Computed values

At the DFT (PBEsol) level, GeHfN8Si4 (P1) shows a conventional cell volume (14 atoms) of 148.6 Å³ and a volume per atom of 10.61 Å³.
According to GFN1-xTB (tight binding), ordered Si0.5Sn0.5 (P3m1) has a unit-cell volume of 163.4 Å³ and a number of atoms in the cell of 6.